CsV2WO8 (P-3m1)
functional: r2SCAN+U
EFG V_zz (Cs): 1.05 ×10²¹ V/m²
(V_xx − V_yy)/V_zz at the Cs site: 0.00
magnitude of the Cs quadrupole coupling constant: 0.087 MHz
highest-frequency Cs NQR line: 0.019 MHz
EFG V_zz (V): -1.85 ×10²¹ V/m²
(V_xx − V_yy)/V_zz at the V site: 0.00